First-principles data

crystal  space group  system  functional  remark  result
Ag4SeS  R-3m  -  HSE06 hybrid DFT  -  calculated band gap 0.00 eV
non-crystalline WO3  -  missing oxygen atom, site-averaged, EF at the VBM, chemical potential referenced to molecular O2  r2SCAN meta-GGA  the same calculation in HSE06 failed its lab check; a learned potential made the glass  ΔEf (charge state +2) -1.73 eV; ΔEf (charge state 0) 3.28 eV